Calculations on Ru3ZnGe2 (P4/mmm) with MACE-MPA-0 (machine-learned potential) yield a volume of 13.8 Å³/atom.

With M06-SX, we obtain for monoclinic PbHg₅Se₆ (C2/m, #12) a computed band gap of 0.00 eV.

Calculations on orthorhombic MoCu₃ (Pmmn, #59) (keeping the MoNi₃ lattice) with AM05 yield a density of states within about 0.2 eV of the Fermi level of 0.842 states/eV per atom.

With r²SCAN+rVV10, we obtain for In2WO5(O2) (Pna21) a volume of 11.2 Å³/atom.

With r²SCAN+U shifted to the HSE06 gap, we obtain for Co3TeO8 (P1) a refractive index at 589 nm (at 30° from a) of 1.38, a refractive index at 589 nm (at 30° from b) of 2.59 and a refractive index at 589 nm (at 7° from c) of 3.07.

With HSE06 hybrid DFT, we obtain for CrB-type MnB (biaxially strained by +1% in the (001) plane) a density of states within about 0.2 eV of the Fermi level of 0.259 states/eV per atom, a spin polarisation near the Fermi level of -5.43 % and a largest spin moment on one atom of 2.694 μB.

Calculations on a (0 1 0) slab of monoclinic Ni₁₂In₆TaTe₁₂ (P2₁/m, #11) with r2SCAN meta-GGA (remark: on the Ta side of (010), next to Ta) yield a barrier to splitting gaseous CH4 in r2SCAN of 0.34 eV, a barrier to splitting adsorbed CH4 in r2SCAN of 0.80 eV, a transition-state energy for splitting CH4 in r2SCAN of 0.34 eV and an energy of CH4's fragments side by side in r2SCAN of -0.82 eV.

With HSE06 hybrid DFT, we obtain for trigonal Ti₁₀Ga₆C (P3̄1m, #162) a density of states within about 0.4 eV of the Fermi level of 0.596 states/eV per atom, a shear modulus (Hill average) of 87.81 GPa, a Young's modulus (Hill average) of 216.9 GPa, an elastic constant C11 of 265.6 GPa, an elastic constant C12 of 88.59 GPa and an elastic constant C13 of 76.39 GPa.

Calculations on Li replacing Mg (Li_Mg) in α-MgSO₄ with DD-RSH-CAM (remark: further charges may be stable) yield a transition level above valence band (0/-1) of 2.62 eV and a transition level below conduction band (0/-1) of 8.08 eV.

Calculations on Rb2K2BeP2 (R-3m) with r²SCAN+rVV10 yield an energy above hull of 1 meV/atom, a cohesive energy of 2.57 eV/atom and a density of 2.26 g/cm³.

Calculations on interstitial H in cubic BaF2 (Fm-3m) with r²SCAN with HSE06 band edges yield a zero phonon line (hole capture at charge -1) of 5.22 eV, a relaxation energy (hole capture at charge -1) of 1.59 eV, a mean phonon energy (hole capture at charge -1) of 31 meV, a lower bound on the Huang Rhys factor (hole capture at charge -1) of 51.4, a classical barrier to nonradiative capture (hole capture at charge -1) of 2.06 eV and an emission peak if radiative (hole capture at charge -1) of 3.62 eV.

Calculations on Cu(110)/single-layer MoTe₂ with r²SCAN+rVV10 yield a unrelaxed work of separation of 1.031 J/m², a spacing of 2.421 Å, a work function of the contact of 4.473 eV and a change of vacuum level on adding the sheet of -0.302 eV.

Calculations on monoclinic Sc₄Fe₂Ga₅ (P2/m, #10) with r2SCAN meta-GGA yield a nearest neighbours (Fe–Fe) of 2.29 Å, a nearest neighbours (Fe–Ga) of 2.59 Å, a nearest neighbours (Ga–Ga) of 2.64 Å and a nearest neighbours (Sc–Fe) of 2.71 Å.

With DFT (PBEsol), we obtain for orthorhombic Be₂C₃ (Pnnm, #58) (under uniaxial strain of +1.2% in the [010] direction) a lowest optical phonon at the zone centre (negative if imaginary) of 253.8 cm⁻¹, a mean electronic relative permittivity of 7.550 and a long-wavelength refractive index (mean over directions) of 2.748.

With r2SCAN meta-GGA, we obtain for trigonal Ra₃Sc₂AmO₉ (P3̄m1, #164) a site moments (Am) of 3.23 μB.

With HSE06 hybrid DFT, we obtain for a (1 0 1) slab of tetragonal CsSH (I4/m, #87) (H-terminated, with CsS₂H beneath, from the bulk band edges) a surface electron affinity of 0.63 eV.